First-principles data

With r2SCAN meta-GGA, we obtain for TaSiP (P4/nmm) an energy above the ground-state hull of 28 meV/atom, an atomisation energy per atom of 5.99 eV per atom, a DOS at the Fermi level of 0.23 per eV per atom, a band-structure Sommerfeld coefficient γ_band of 1.62 mJ/(mol K²), a density of 8.81 g/cc and a formation energy with SOC of -0.653 eV per atom.

Calculations on hexagonal GeTaS2 (P63/mmc, no. 194) with r2SCAN meta-GGA yield an energy above the ground-state hull of 130 meV/atom, an atomisation energy per atom of 5.21 eV per atom, a DOS at the Fermi level of 0.30 per eV per atom, a band-structure Sommerfeld coefficient γ_band of 2.80 mJ/(mol K²), a density of 6.76 g/cc and a formation energy with SOC of -0.767 eV per atom.

With PET-OMAD-S (machine-learned potential), we obtain for hexagonal Be5Sc (P6/mmm, no. 191) a standard entropy at 298.15 K of 75.36 J/(mol K).

Calculations on hexagonal IrRh (P-6m2, no. 187) with PBEsol+DMFT yield a γel of 7.246 mJ/(mol K²).

With r2SCAN meta-GGA, we obtain for cubic YbZn13 (Fm-3c, no. 226) an energy above the ground-state hull of 0.0 meV/atom, an atomisation energy per atom of 1.70 eV per atom, a DOS at the Fermi level of 0.17 per eV per atom, a band-structure Sommerfeld coefficient γ_band of 5.6 mJ/(mol K²), a density of 7.88 g/cc and a formation energy with SOC of -0.186 eV per atom.

Calculations on rhombohedral TlInS2 (thallium indium disulfide) (R3m, no. 160) with r2SCAN meta-GGA yield a standard entropy at 298.15 K of 161.68 J/(mol K).

With PBEsol+DMFT, we obtain for Pt2Pd3Li (P4/mmm) a γel of 19.104 mJ/(mol K²).

Calculations on rhombohedral Ni2FeNbO6 (R3, no. 146) with r²SCAN+U yield a S_vib at 50 K of 6 J/(mol K), a S_vib at 100 K of 35 J/(mol K), a S_vib at 200 K of 111 J/(mol K), a S_vib at 298 K of 180 J/(mol K), a S_vib at 600 K of 331 J/(mol K) and a S_vib at 1000 K of 452 J/(mol K).

With r2SCAN meta-GGA, we obtain for orthorhombic TiNb2Mo (Immm, no. 71) an energy above the ground-state hull of 16 meV/atom, an atomisation energy per atom of 5.85 eV per atom, a DOS at the Fermi level of 1.09 per eV per atom, a band-structure Sommerfeld coefficient γ_band of 10.24 mJ/(mol K²) and a density of 8.02 g/cc.

Calculations on Ra3Bi2FeO9 (P-3m1) with r²SCAN+U yield an energy above the ground-state hull of 3 meV/atom, a DOS at the Fermi level of 0.08 per eV per atom, a band-structure Sommerfeld coefficient γ_band of 2.9 mJ/(mol K²), a density of 9.29 g/cc and a formation energy with SOC of -2.000 eV per atom.

Calculations on cubic Ti6PdGaN2 (Fm-3m, no. 225) with r2SCAN meta-GGA yield an energy above the ground-state hull of 37 meV/atom, an atomisation energy per atom of 5.57 eV per atom, a DOS at the Fermi level of 0.77 per eV per atom, a band-structure Sommerfeld coefficient γ_band of 18.2 mJ/(mol K²) and a density of 5.95 g/cc.

With PBEsol+DMFT, we obtain for LaTi2Ga2 (I4/mmm) (on the lattice of LaSc2Ga2) a γel of 34.790 mJ/(mol K²).

With r2SCAN meta-GGA, we obtain for tetragonal Ru2MoSi (P4/mmm, no. 123) an energy above the ground-state hull of 0.0 meV/atom, an atomisation energy per atom of 6.10 eV per atom, a DOS at the Fermi level of 0.52 per eV per atom, a band-structure Sommerfeld coefficient γ_band of 4.84 mJ/(mol K²) and a density of 10.09 g/cc.

Calculations on hexagonal TiTe (titanium monotelluride) (P-6m2, no. 187) with PBEsol+DMFT yield a γel of 1.526 mJ/(mol K²).

Calculations on tetragonal Zr2FeGa8 (P4/mmm, no. 123) with r2SCAN meta-GGA yield an energy above the ground-state hull of 19 meV/atom, an atomisation energy per atom of 3.91 eV per atom, a DOS at the Fermi level of 0.46 per eV per atom, a band-structure Sommerfeld coefficient γ_band of 11.9 mJ/(mol K²) and a density of 7.30 g/cc.

With PBEsol+DMFT, we obtain for orthorhombic NbNiAs (Pnma, no. 62) a γel of 1.026 mJ/(mol K²).

Calculations on Si2SeS3 (Cm) with r²SCAN+rVV10 yield a molar heat capacity at constant volume at 50 K of 36.6 J/(mol K), a molar heat capacity at constant volume at 100 K of 66.6 J/(mol K), a molar heat capacity at constant volume at 200 K of 104.4 J/(mol K), a molar heat capacity at constant volume at 298 K of 123.6 J/(mol K), a molar heat capacity at constant volume at 600 K of 142.2 J/(mol K) and a molar heat capacity at constant volume at 1000 K of 147.0 J/(mol K).

With r²SCAN+rVV10, we obtain for Ag3VSe4 (P-43m) a molar heat capacity at constant volume at 50 K of 79.2 J/(mol K), a molar heat capacity at constant volume at 100 K of 136.8 J/(mol K), a molar heat capacity at constant volume at 200 K of 177.6 J/(mol K), a molar heat capacity at constant volume at 298 K of 188.8 J/(mol K), a molar heat capacity at constant volume at 600 K of 196.8 J/(mol K) and a molar heat capacity at constant volume at 1000 K of 198.4 J/(mol K).

With r2SCAN meta-GGA, we obtain for Ni12CuB5 (Immm) an energy above the ground-state hull of 50 meV/atom, an atomisation energy per atom of 5.24 eV per atom, a DOS at the Fermi level of 0.48 per eV per atom, a band-structure Sommerfeld coefficient γ_band of 20.2 mJ/(mol K²) and a density of 8.38 g/cc.

Calculations on Ca6InAl2 (Immm) with r2SCAN meta-GGA yield an energy above the ground-state hull of 49 meV/atom, an atomisation energy per atom of 2.71 eV per atom, a DOS at the Fermi level of 0.61 per eV per atom, a band-structure Sommerfeld coefficient γ_band of 12.87 mJ/(mol K²) and a density of 2.34 g/cc.

With r2SCAN meta-GGA, we obtain for hexagonal YRhAl (P-62m, no. 189) an energy above the ground-state hull of 37 meV/atom, an atomisation energy per atom of 5.30 eV per atom, a DOS at the Fermi level of 0.64 per eV per atom, a band-structure Sommerfeld coefficient γ_band of 4.53 mJ/(mol K²) and a density of 6.35 g/cc.

With r2SCAN meta-GGA, we obtain for triclinic CrO(SeO4) (P-1, no. 2) a S_vib at 50 K of 7.0 J/(mol K), a S_vib at 100 K of 28.0 J/(mol K), a S_vib at 200 K of 77.7 J/(mol K), a S_vib at 298 K of 121.8 J/(mol K), a S_vib at 600 K of 221.9 J/(mol K) and a S_vib at 1000 K of 305.2 J/(mol K).

Calculations on hexagonal MoRu3 (P63/mmc, no. 194) with r2SCAN meta-GGA yield an energy above the ground-state hull of 0.0 meV/atom, an atomisation energy per atom of 6.18 eV per atom, a DOS at the Fermi level of 0.98 per eV per atom, a band-structure Sommerfeld coefficient γ_band of 9.24 mJ/(mol K²) and a density of 11.86 g/cc.

Calculations on Y4PtS3 (Cmmm) with r2SCAN meta-GGA yield an energy above the ground-state hull of 37 meV/atom, an atomisation energy per atom of 5.89 eV per atom, a DOS at the Fermi level of 0.45 per eV per atom, a band-structure Sommerfeld coefficient γ_band of 8.40 mJ/(mol K²), a density of 6.05 g/cc and a formation energy with SOC of -2.007 eV per atom.

Calculations on Cs4BiSbCl12 (I41/amd) with r²SCAN+rVV10 yield a S_vib at 50 K of 157 J/(mol K), a S_vib at 100 K of 347 J/(mol K), a S_vib at 200 K of 608 J/(mol K), a S_vib at 298 K of 776 J/(mol K), a S_vib at 600 K of 1082 J/(mol K) and a S_vib at 1000 K of 1310 J/(mol K).

With r2SCAN meta-GGA, we obtain for orthorhombic KAgCO3 (potassium silver carbonate) (Ibca, no. 73) a molar heat capacity at constant volume at 50 K of 33.6 J/(mol K), a molar heat capacity at constant volume at 100 K of 66.0 J/(mol K), a molar heat capacity at constant volume at 200 K of 91.2 J/(mol K), a molar heat capacity at constant volume at 298 K of 105.0 J/(mol K), a molar heat capacity at constant volume at 600 K of 129.0 J/(mol K) and a molar heat capacity at constant volume at 1000 K of 140.4 J/(mol K).

Calculations on calcite-type aluminum orthoborate (AlBO3) with r²SCAN, harmonic, at constant volume yield a Cv (r2SCAN, harmonic, T = 298 K) of 69.0 J/(mol K).

With PBEsol+DMFT, we obtain for Co7Ge (Pmm2) a γel of 86.96 mJ/(mol K²).

With r²SCAN+U, we obtain for monoclinic BaFeF5 (P21/c, no. 14) a molar heat capacity at constant volume at 50 K of 37.1 J/(mol K), a molar heat capacity at constant volume at 100 K of 82.6 J/(mol K), a molar heat capacity at constant volume at 200 K of 131.6 J/(mol K), a molar heat capacity at constant volume at 298 K of 151.2 J/(mol K), a molar heat capacity at constant volume at 600 K of 168.0 J/(mol K) and a molar heat capacity at constant volume at 1000 K of 172.2 J/(mol K).

With PBEsol+DMFT, we obtain for tetragonal Ru8Ge (I4/mmm, no. 139) a γel of 23.679 mJ/(mol K²).

Calculations on orthorhombic LiTlTeSe3 (Cmcm, no. 63) with r²SCAN+rVV10 yield an energy above the ground-state hull of 29 meV/atom, an atomisation energy per atom of 2.91 eV per atom, a DOS at the Fermi level of 0.14 per eV per atom, a band-structure Sommerfeld coefficient γ_band of 1.98 mJ/(mol K²), a density of 6.38 g/cc and a formation energy with SOC of -0.446 eV per atom.

With r²SCAN+U, we obtain for Ba3Fe2PtO9 (P63mc) a molar heat capacity at constant volume at 50 K of 61 J/(mol K), a molar heat capacity at constant volume at 100 K of 152 J/(mol K), a molar heat capacity at constant volume at 200 K of 261 J/(mol K), a molar heat capacity at constant volume at 298 K of 310 J/(mol K), a molar heat capacity at constant volume at 600 K of 356 J/(mol K) and a molar heat capacity at constant volume at 1000 K of 368 J/(mol K).